Simulation summary

We ran r²SCAN+U on MnAl<sub>2</sub>TeO<sub>8</sub> [Cmmm] and found that its isochoric heat capacity (50 K) is 10 J/(mol K), its isochoric heat capacity (100 K) is 49 J/(mol K), its isochoric heat capacity (200 K) is 139 J/(mol K), its isochoric heat capacity (298 K) is 199 J/(mol K), its isochoric heat capacity (600 K) is 266 J/(mol K) and its isochoric heat capacity (1000 K) is 287 J/(mol K).